DFT results

Calculations on K2Li2SeTe in No. 99 (-2.4% [110] uniaxial strain) with r2SCAN yield a ⟨ε⊥⟩ of 0.550 %.

Calculations on Gd2C in R-3m (-3% uniaxial strain along [0001]) with PBEsol yield a ⟨ε⊥⟩ of 0.379 %.

Calculations on Ni9GeSb2 in No. 123 (-1% [001] uniaxial strain) with r2SCAN yield a ⟨ε⊥⟩ of 0.356 %.

Calculations on Hf2TlC MAX phase (-1.5% [0001] uniaxial strain) with r2SCAN yield a ⟨ε⊥⟩ of 0.302 %.

Calculations on Be3Hg3SeTe5 in No. 156 (+1% [0001] uniaxial strain) with r2SCAN yield a ⟨ε⊥⟩ of -0.307 %.

With r2SCAN, we obtain for Sr2Ga2Al2TeS7 in Cm (+1.2% uniaxial strain along [100]) a ⟨ε⊥⟩ of -0.242 %.

Calculations on TlHF2 in No. 166 (-0.5% [0001] uniaxial strain) with r2SCAN yield a ⟨ε⊥⟩ of 0.193 %.

With r2SCAN, we obtain for ZrNb2Mn in P4/mmm (+1.5% uniaxial strain along [110]) a ⟨ε⊥⟩ of -0.681 %.